{"formula": "SnHfNi2O6", "sg": "R3", "xc": "r2SCAN+U", "first-order pressure coefficient of the electronic gap [meV/GPa]": 18.7, "theoretical dE_g/d ln V [eV]": -3.66, "theoretical V(∂Eg^dir/∂V) [eV]": -3.89, "relative change in magnetic moment per unit volumetric strain, (dM/M)/(dV/V)": 0.10, "bulk modulus (K) [GPa]": 195}
{"formula": "KMn2O9HP2", "sg": "P21/m", "xc": "r2SCAN+U", "first-order pressure coefficient of the electronic gap [meV/GPa]": 20.8, "theoretical dE_g/d ln V [eV]": -1.68, "theoretical V(∂Eg^dir/∂V) [eV]": -2.10, "relative change in magnetic moment per unit volumetric strain, (dM/M)/(dV/V)": 0.20, "bulk modulus (K) [GPa]": 80.7}
{"formula": "K3Na2SnAs3", "sg": "Cmce", "xc": "r2SCAN+rVV10", "first-order pressure coefficient of the electronic gap [meV/GPa]": 120, "theoretical dE_g/d ln V [eV]": -2.81, "theoretical V(∂Eg^dir/∂V) [eV]": -2.38, "bulk modulus (K) [GPa]": 23.4}
{"formula": "AlZnLa3Se7", "sg": "P63", "xc": "r2SCAN+rVV10", "first-order pressure coefficient of the electronic gap [meV/GPa]": -79.2, "theoretical dE_g/d ln V [eV]": 4.18, "theoretical V(∂Eg^dir/∂V) [eV]": 2.40, "bulk modulus (K) [GPa]": 52.8}
{"formula": "NbNiO4", "sg": "P2/c", "xc": "r2SCAN+U", "first-order pressure coefficient of the electronic gap [meV/GPa]": 21.1, "theoretical dE_g/d ln V [eV]": -3.72, "theoretical V(∂Eg^dir/∂V) [eV]": -3.37, "relative change in magnetic moment per unit volumetric strain, (dM/M)/(dV/V)": 2.29, "bulk modulus (K) [GPa]": 177}
{"formula": "CsXeF7", "sg": "P213", "xc": "r2SCAN", "first-order pressure coefficient of the electronic gap [meV/GPa]": -18.9, "theoretical dE_g/d ln V [eV]": 0.30, "theoretical V(∂Eg^dir/∂V) [eV]": 0.23, "bulk modulus (K) [GPa]": 16.1}
{"formula": "C17H16OS", "sg": "P-1", "xc": "r2SCAN+rVV10", "first-order pressure coefficient of the electronic gap [meV/GPa]": -58.5, "theoretical dE_g/d ln V [eV]": 0.68, "theoretical V(∂Eg^dir/∂V) [eV]": 0.78, "bulk modulus (K) [GPa]": 11.6}
{"formula": "CrPdBa2O6", "sg": "P-3m1", "xc": "r2SCAN", "first-order pressure coefficient of the electronic gap [meV/GPa]": -11.2, "theoretical dE_g/d ln V [eV]": 1.00, "theoretical V(∂Eg^dir/∂V) [eV]": 1.00, "relative change in magnetic moment per unit volumetric strain, (dM/M)/(dV/V)": 0.09, "bulk modulus (K) [GPa]": 88.8}
{"formula": "Sr4NaB3N6", "sg": "Im-3m", "xc": "r2SCAN", "first-order pressure coefficient of the electronic gap [meV/GPa]": 36.9, "theoretical dE_g/d ln V [eV]": -2.91, "theoretical V(∂Eg^dir/∂V) [eV]": -4.64, "bulk modulus (K) [GPa]": 79.1}
{"formula": "C4H8B8N2", "sg": "C2/c", "xc": "r2SCAN+rVV10", "first-order pressure coefficient of the electronic gap [meV/GPa]": -127, "theoretical dE_g/d ln V [eV]": 1.22, "theoretical V(∂Eg^dir/∂V) [eV]": 1.56, "bulk modulus (K) [GPa]": 9.6}
{"formula": "GaFe8Zn3O16", "sg": "Pm", "xc": "r2SCAN+U", "first-order pressure coefficient of the electronic gap [meV/GPa]": -12.3, "theoretical dE_g/d ln V [eV]": 2.28, "relative change in magnetic moment per unit volumetric strain, (dM/M)/(dV/V)": 0.05, "bulk modulus (K) [GPa]": 185}
{"formula": "Ag6TeO6", "sg": "R-3", "xc": "r2SCAN", "first-order pressure coefficient of the electronic gap [meV/GPa]": 16.8, "theoretical dE_g/d ln V [eV]": -1.13, "theoretical V(∂Eg^dir/∂V) [eV]": -2.53, "bulk modulus (K) [GPa]": 67.1}